formula & functional & valence offset (film less substrate) [eV] & conduction offset (film less substrate) [eV] \\
\hline
Sr$_{2}$NBr(10$\bar{1}$4)/tetragonal BaTiO$_{3}$(210) heterointerface & r2SCAN+rVV10 with HSE06 band edges & 1.12 & 0.718 \\